Bi2UO6 (P-3m1), element: O
functional: r²SCAN, initial state alone
mean initial-state estimate of the O 1s binding energy: 527.48 eV
range of the initial-state estimates of O 1s over the sites: 0.37 eV